DFT results

r2SCAN shifted to the HSE06 gap predicts that BaCuSF (barium copper sulfide fluoride) (space group P4/nmm) has a photon energy hν at the 1 per micron onset of direct absorption of 2.96 eV, a calculated excess of the optical onset over the energy gap of 0.20 eV, a photon energy hν at the 10 per micron onset of direct absorption of 3.60 eV, a direct-transition absorption coefficient α(589 nm) of 0.00 per μm and a maximum theoretical PV efficiency for a 0.5-micrometer-thick absorber (direct absorption only) of 5.0 %.

r2SCAN shifted to the HSE06 gap + spin-orbit coupling predicts that AgBrCl4Pb2 (space group C2/m) has a photon energy hν at the 1 per micron onset of direct absorption of 3.48 eV, a calculated excess of the optical onset over the energy gap of 0.33 eV, a photon energy hν at the 10 per micron onset of direct absorption of 3.79 eV, a direct-transition absorption coefficient α(589 nm) of 0.00 per μm and a maximum theoretical PV efficiency for a 0.5-micrometer-thick absorber (direct absorption only) of 1.3 %.

r2SCAN shifted to the HSE06 gap predicts that BaTeO3 (barium tellurite) (space group P21) has a photon energy hν at the 1 per micron onset of direct absorption of 5.09 eV, a calculated excess of the optical onset over the energy gap of 0.12 eV, a photon energy hν at the 10 per micron onset of direct absorption of 5.17 eV, a direct-transition absorption coefficient α(589 nm) of 0.00 per μm and a maximum theoretical PV efficiency for a 0.5-micrometer-thick absorber (direct absorption only) of 0.0 %.

r2SCAN shifted to the HSE06 gap predicts that H6RuTh (space group R-3m) has a photon energy hν at the 1 per micron onset of direct absorption of 3.62 eV, a calculated excess of the optical onset over the energy gap of 0.33 eV, a photon energy hν at the 10 per micron onset of direct absorption of 3.67 eV, a direct-transition absorption coefficient α(589 nm) of 0.00 per μm and a maximum theoretical PV efficiency for a 0.5-micrometer-thick absorber (direct absorption only) of 0.7 %.

r2SCAN shifted to the HSE06 gap gives Cl2N4Sr4W (space group P21/m) a photon energy hν at the 1 per micron onset of direct absorption of 3.89 eV, a calculated excess of the optical onset over the energy gap of 0.67 eV, a photon energy hν at the 10 per micron onset of direct absorption of 4.34 eV, a direct-transition absorption coefficient α(589 nm) of 0.00 per μm and a maximum theoretical PV efficiency for a 0.5-micrometer-thick absorber (direct absorption only) of 0.6 %.

r2SCAN+U shifted to the HSE06 gap predicts that KMnF3 (potassium trifluoromanganate) (space group Imma) has a photon energy hν at the 1 per micron onset of direct absorption of 6.31 eV, a calculated excess of the optical onset over the energy gap of 1.10 eV, a photon energy hν at the 10 per micron onset of direct absorption of 6.88 eV, a direct-transition absorption coefficient α(589 nm) of 0.00 per μm and a maximum theoretical PV efficiency for a 0.5-micrometer-thick absorber (direct absorption only) of 0.0 %.

r2SCAN+rVV10 shifted to the HSE06 gap predicts that Sr(OH)Br·4H2O (space group P-1) has a photon energy hν at the 1 per micron onset of direct absorption of 5.59 eV, a calculated excess of the optical onset over the energy gap of 0.07 eV, a photon energy hν at the 10 per micron onset of direct absorption of 6.40 eV, a direct-transition absorption coefficient α(589 nm) of 0.00 per μm and a maximum theoretical PV efficiency for a 0.5-micrometer-thick absorber (direct absorption only) of 0.0 %.

r2SCAN shifted to the HSE06 gap + spin-orbit coupling gives Br8La2Pb (space group C2/m) a photon energy hν at the 1 per micron onset of direct absorption of 3.47 eV, a calculated excess of the optical onset over the energy gap of 0.08 eV, a photon energy hν at the 10 per micron onset of direct absorption of 3.88 eV, a direct-transition absorption coefficient α(589 nm) of 0.00 per μm and a maximum theoretical PV efficiency for a 0.5-micrometer-thick absorber (direct absorption only) of 1.3 %.

r2SCAN shifted to the HSE06 gap gives β-zinc molybdenum oxide a photon energy hν at the 1 per micron onset of direct absorption of 3.64 eV, a calculated excess of the optical onset over the energy gap of 0.08 eV, a photon energy hν at the 10 per micron onset of direct absorption of 4.15 eV, a direct-transition absorption coefficient α(589 nm) of 0.00 per μm and a maximum theoretical PV efficiency for a 0.5-micrometer-thick absorber (direct absorption only) of 0.7 %.

r2SCAN+rVV10 shifted to the HSE06 gap gives HI2Pr (space group R3m) (remark: 4f levels left out) a photon energy hν at the 1 per micron onset of direct absorption of 3.92 eV, a calculated excess of the optical onset over the energy gap of 0.26 eV, a photon energy hν at the 10 per micron onset of direct absorption of 4.01 eV, a direct-transition absorption coefficient α(589 nm) of 0.00 per μm and a maximum theoretical PV efficiency for a 0.5-micrometer-thick absorber (direct absorption only) of 0.1 %.

r2SCAN shifted to the HSE06 gap predicts that F7PbYb (space group P21) has a photon energy hν at the 1 per micron onset of direct absorption of 4.97 eV, a calculated excess of the optical onset over the energy gap of 0.01 eV, a photon energy hν at the 10 per micron onset of direct absorption of 6.89 eV, a direct-transition absorption coefficient α(589 nm) of 0.00 per μm and a maximum theoretical PV efficiency for a 0.5-micrometer-thick absorber (direct absorption only) of 0.0 %.

r2SCAN+U+rVV10 shifted to the HSE06 gap gives C10H28Co2N2O18 (space group P-1) a photon energy hν at the 1 per micron onset of direct absorption of 5.29 eV, a calculated excess of the optical onset over the energy gap of 0.34 eV, a photon energy hν at the 10 per micron onset of direct absorption of 6.88 eV, a direct-transition absorption coefficient α(589 nm) of 0.00 per μm and a maximum theoretical PV efficiency for a 0.5-micrometer-thick absorber (direct absorption only) of 0.0 %.

r2SCAN+rVV10 shifted to the HSE06 gap gives C12H10O2 (space group P-1) a photon energy hν at the 1 per micron onset of direct absorption of 4.11 eV, a calculated excess of the optical onset over the energy gap of 0.02 eV, a photon energy hν at the 10 per micron onset of direct absorption of 4.22 eV, a direct-transition absorption coefficient α(589 nm) of 0.00 per μm and a maximum theoretical PV efficiency for a 0.5-micrometer-thick absorber (direct absorption only) of 0.0 %.

r2SCAN+rVV10 shifted to the HSE06 gap predicts that C12H12Cl3FN4O3S (space group P1) has a photon energy hν at the 1 per micron onset of direct absorption of 4.40 eV, a calculated excess of the optical onset over the energy gap of 0.05 eV, a photon energy hν at the 10 per micron onset of direct absorption of 4.45 eV, a direct-transition absorption coefficient α(589 nm) of 0.00 per μm and a maximum theoretical PV efficiency for a 0.5-micrometer-thick absorber (direct absorption only) of 0.0 %.

r2SCAN shifted to the HSE06 gap gives CdNp3O12Tl2 (space group C2/m) a photon energy hν at the 1 per micron onset of direct absorption of 2.91 eV, a calculated excess of the optical onset over the energy gap of 0.06 eV, a photon energy hν at the 10 per micron onset of direct absorption of 4.23 eV, a direct-transition absorption coefficient α(589 nm) of 0.00 per μm and a maximum theoretical PV efficiency for a 0.5-micrometer-thick absorber (direct absorption only) of 1.4 %.

r2SCAN+rVV10 shifted to the HSE06 gap gives Hg3ZrSe2Cl6 (space group P-3m1) a photon energy hν at the 1 per micron onset of direct absorption of 4.08 eV, a calculated excess of the optical onset over the energy gap of 0.19 eV, a photon energy hν at the 10 per micron onset of direct absorption of 4.37 eV, a direct-transition absorption coefficient α(589 nm) of 0.00 per μm and a maximum theoretical PV efficiency for a 0.5-micrometer-thick absorber (direct absorption only) of 0.0 %.